Simulation summary

r2SCAN gives orthorhombic Ba(ClO3)2 (space group Fdd2) a strongest infrared line of 905 cm-1, a strongest infrared line's intensity of 1235 km/mol, a total infrared intensity of 3834 km/mol and a highest polar longitudinal frequency of 1079 cm-1.